{"formula": "B in place of Ge at the interface of GaAs on Ge(001)", "case": "1.55×10¹⁴ per cm²", "xc": "r2SCAN meta-GGA", "E_seg (from bulk Ge) [eV]": -0.05}
{"formula": "C substituting for Si at the HfSi₂(010)/Si(001) interface", "case": "1.69×10¹⁴ atoms/cm²", "xc": "r2SCAN meta-GGA", "remark": "another sort of site lies lower; the contact is strongly strained; a lone dopant may differ; an idealized interface; this method failed its lab check", "E_seg (from bulk Si) [eV]": -0.37, "E(solute at interface) − E(solute in bulk HfSi₂) [eV]": -1.22, "ΔE for impurity transfer (bulk Si → bulk HfSi₂) [eV]": 0.85}
{"formula": "As substituting for Si at the NiSi(100)/Si(111) interface", "case": "1.3×10¹⁴ atoms/cm²", "xc": "HSE06 hybrid DFT", "remark": "a nearly equal site gives another shift; the contact is strongly strained; the reference site may not be converged; an idealized interface; the same calculation in r2SCAN failed its lab check", "E_seg (from bulk Si) [eV]": -0.64, "E(solute at interface) − E(solute in bulk NiSi) [eV]": -0.63, "ΔE for impurity transfer (bulk Si → bulk NiSi) [eV]": -0.01}
{"formula": "O-for-N substitution at the Pd/GaN interface, Pd(001) on GaN(0001)", "case": "0.71×10¹⁴ atoms/cm²", "xc": "r2SCAN meta-GGA", "remark": "the reference site may not be converged; an idealized interface; this method failed its lab check on Si and Ge", "E(solute at interface) − E(solute in bulk GaN) [eV]": -1.35}